DFT results

wurtzite SnC; WC; conventional cell volume: 63.51 Å³; number of atoms in the cell: 4
LaTe (#194); GGA-PBE; conventional cell volume (4 atoms): 139.2 Å³
Ti6CN5 (P-31m); LDA; conventional cell volume: 110.6 Å³; number of atoms in the cell: 12
ScInSe3 (#119); PET-OMAD-S (machine-learned potential); conventional cell volume: 257.9 Å³; number of atoms in the cell: 10
C8H9N3O2Se2 (#2); HSE06+D3(BJ); conventional cell volume (48 atoms): 515.0 Å³
Ta2GaC (R3m); vdW-DF2; conventional cell volume (hexagonal axes, 12 atoms): 182.5 Å³; volume per atom: 15.21 Å³
KGdCo2O6 (#123); GGA-PBEsol; conventional cell volume: 104.8 Å³; number of formula units Z: 1
CaCdAsCl (#166); rVV10; conventional cell volume (hexagonal axes, 24 atoms): 605.7 Å³
cubic ZnTe; LAK; conventional cell volume: 240.3 Å³; number of formula units Z: 4; volume per atom: 30.03 Å³
Mg2V4CN (#164); optB86b-vdW; conventional cell volume: 103.6 Å³; number of atoms in the cell: 8
MgTiSe3 (#148); PET-OMat-S (machine-learned potential); conventional cell volume (hexagonal axes): 677.7 Å³; number of formula units Z: 6; volume per atom: 22.59 Å³
Sc2Te3 (#15); HSE; conventional cell volume: 601.2 Å³; number of formula units Z: 4; volume per atom: 30.06 Å³
LuAgOS (#119); SevenNet-0 (machine-learned potential); conventional cell volume (Z = 4): 278.2 Å³
W2SnSe3S2Te (#8); rVV10; conventional cell volume: 430.2 Å³; number of atoms in the cell: 18
SiGe (#164); GGA-PBEsol; conventional cell volume: 85.09 Å³; number of formula units Z: 2; volume per atom: 21.27 Å³
Mg4ZnS2Se3 (Imm2); PET-OMat-S (machine-learned potential); conventional cell volume: 493.9 Å³; number of atoms in the cell: 20; volume per atom: 24.69 Å³
GeSi5C6 (#156); PET-OMat-S (machine-learned potential); conventional cell volume (Z = 1): 129.1 Å³; volume per atom: 10.76 Å³
La2PdCu (#225); r2SCAN+SOC; conventional cell volume (16 atoms): 392.6 Å³
HfGaZn (#74); optB86b-vdW; conventional cell volume: 195.1 Å³; number of formula units Z: 4
rhombohedral CsGeBr3 (R3m); HSEsol; conventional cell volume (hexagonal axes, 15 atoms): 520.6 Å³
VPt2Se6 (#12); PBE+D3(BJ); conventional cell volume (18 atoms): 360.7 Å³; volume per atom: 20.04 Å³
Zr2CuSi2PSe (#129); r²SCAN; conventional cell volume (14 atoms): 235.8 Å³
BaCaAg2Zn2 (#164); LDA; conventional cell volume: 139.4 Å³; number of atoms in the cell: 6; volume per atom: 23.23 Å³
BiScSe3 (#11); r2SCAN+rVV10; conventional cell volume: 273.6 Å³; number of atoms in the cell: 10
orthorhombic InVO4; r²SCAN; conventional cell volume: 325.4 Å³; number of atoms in the cell: 24
CsCl-type TbTl; r²SCAN; conventional cell volume: 54.02 Å³; number of formula units Z: 1
MoF5 (#12); HSE06+D3 (remark: D3 may have made this false); conventional cell volume (48 atoms): 696.0 Å³
Pb4GeSn3 (#215); r²SCAN; conventional cell volume: 295.6 Å³; number of formula units Z: 1
trigonal Te (#152); r²SCAN; conventional cell volume: 108.5 Å³; number of atoms in the cell: 3
ZrTiSi2 (#11); LDA; conventional cell volume (8 atoms): 125.1 Å³
EuCu2Ga2 (#129); HSE; conventional cell volume (10 atoms): 188.8 Å³
Sr2Bi2O4BrCl (Amm2); SevenNet-l3i5 (machine-learned potential); conventional cell volume: 432.6 Å³; number of atoms in the cell: 20